Computed values

Sc2AlInN4 (P2/m) / PET-MAD-S 1.6 (machine-learned potential) / unit-cell volume (8 atoms) 87.10 Å³
AuTe2S (P-1) / r²SCAN+rVV10 / unit-cell volume (Z = 2) 213.4 Å³
Bi2UO6 (P-3m1) / PBEsol+SOC / unit-cell volume (9 atoms) 123.6 Å³
NbYO4 (P-4m2) / MACE-MPA-0 (machine-learned potential) / unit-cell volume 70.76 Å³ / number of atoms in the cell 6
V2Ag2CaO7 (I4/mmm) / PBE+U / unit-cell volume 301.0 Å³ / number of formula units Z 2
ordered Cd0.5Zn0.5Se0.5S0.5 (R3m) / revPBE / unit-cell volume (hexagonal axes, 12 atoms) 310.3 Å³ / volume per atom 25.86 Å³
NiCrVO5 (C2/c) / r²SCAN+U / unit-cell volume 374.7 Å³ / number of atoms in the cell 32
ordered ZrTa0.5Nb0.5Ge (Immm) / LDA / unit-cell volume (12 atoms) 214.0 Å³
CdCl2 (Pnnm) / PW91 / unit-cell volume (6 atoms) 156.0 Å³
Pb2H2O2ClBr (P3m1) / LDA / unit-cell volume 144.6 Å³ / number of atoms in the cell 8
vacancy-ordered double perovskite Cs2TeBr6 / OFR2 / unit-cell volume 1275 Å³ / number of atoms in the cell 36
KSn(SO4)F (P-1) / r²SCAN+rVV10 / unit-cell volume (16 atoms) 253.3 Å³ / volume per atom 15.83 Å³
AlIn3 (Cmmm) / r2SCAN / unit-cell volume 191.8 Å³ / number of formula units Z 2 / volume per atom 23.97 Å³
Ni4Mg3In5 (P-43m) / r2SCAN / unit-cell volume 229.4 Å³ / number of formula units Z 1
delafossite CoCuO2 (R-3m) / r²SCAN+U+rVV10 / unit-cell volume (hexagonal axes) 116.6 Å³ / number of atoms in the cell 12
hcp Cu (P63/mmc) / r2SCAN / unit-cell volume (2 atoms) 22.99 Å³